Calculated properties

At the DFT (r2SCAN) level, rhombohedral TeSeO₆ [R3̄] (-1.2% axial strain in the [0001] direction) shows a lowest optical phonon at the zone centre (negative if imaginary) of 236.0 cm⁻¹, a mean electronic relative permittivity of 5.308 and a long-wavelength refractive index (mean over directions) of 2.304.
At the DFT (r2SCAN) level, orthorhombic WTa₅C₆ [C222] shows a lowest optical phonon at the zone centre (negative if imaginary) of 79.63 cm⁻¹.